Compound & Space group & Theory & Remark & Result \\
\hline
Re$_5$Ga & Cmmm & PBEsol & - & atomic volume 14.5 Å³ per atom \\
Ba4Ta2WO12 & R3m & r²SCAN & - & Ba phonon band center 107 cm^-1; Ta phonon band center 181 cm^-1; W phonon band center 188 cm^-1; O phonon band center 414 cm^-1 \\
NaAg2AlF8 & C2/m & r2SCAN shifted to the HSE06 gap & - & direct-transition absorption onset at α = 1 × 10⁴ cm⁻¹ 2.97 eV; theoretical blueshift of the absorption onset from the bandgap 0.03 eV; direct-transition absorption onset at α = 10 × 10⁴ cm⁻¹ 3.04 eV; optical absorption coefficient for vertical transitions at a wavelength of 589 nm 0.00 per μm; ideal solar cell efficiency for a 0.5 μm thick absorber with direct absorption only 4.9 % \\
SrAg$_2$PuF$_8$ & Pmmm & r2SCAN shifted to the HSE06 gap & - & theoretical blueshift of the absorption onset from the bandgap 0.03 eV; direct-transition absorption onset at α = 10 × 10⁴ cm⁻¹ 3.72 eV; optical absorption coefficient for vertical transitions at a wavelength of 589 nm 0.00 per μm; ideal solar cell efficiency for a 0.5 μm thick absorber with direct absorption only 12.8 % \\
FeCoRh6 & P4/mmm & r²SCAN & metallic, and in good metals electrons carry most of the heat & ratio of bulk to shear moduli (K/G) 2.08; longitudinal sound velocity v$_L$ 5.99 km s⁻¹; shear-wave speed c$_s$ 3.24 km s⁻¹; Debye sound velocity v$_D$ 3.62 km s⁻¹; T$_D$ 454 K; minimum lattice thermal conductivity κ$_{min}$ 1.2 W/m-K \\
Rb$_4$Y$_3$PaS$_8$ & R$\bar{3}$m & r2SCAN+rVV10 & - & magnetization M 0.10 Bohr magnetons per atom \\
ordered Mg$_{0.375}$Hg$_{0.375}$Zn$_{0.25}$O & P4mm & mTASK & - & density of states N(E) averaged over approximately E$_F$ ± 0.4 eV 0.052 states/eV per atom \\
Ba6Co25S27 & P-1 & r²SCAN & - & effective valence band density of states (300 K) 4.9e+19 per cm³; VB1–VB2 splitting in the spin channel of the VBM 0.05 eV; energy separation between the spin-up and spin-down valence-band maxima 0.06 eV \\